[r²SCAN+rVV10 with HSE06 band edges] AgCd2InSe4 (I-42m), samarium at the cadmium position (remark: 4f levels left out): transition level above valence band (+1/0) = 1.18 eV, transition level below conduction band (+1/0) = 0.01 eV
[r²SCAN+rVV10 with HSE06 band edges] Cd3Se2S (Cc), native sulfur interstitial: transition level above valence band (+1/0) = 0.40 eV, transition level below conduction band (+1/0) = 1.29 eV
[HSE] HgGa4Sb4Te (R3m), lanthanum at the mercury position: transition level above valence band (+1/0) = 0.57 eV, transition level below conduction band (+1/0) = 0.00 eV
[HSE] sillimanite (Al2SiO5) (Pnma), interstitial H: transition level above valence band (+1/-1) = 4.57 eV, transition level below conduction band (+1/-1) = 2.50 eV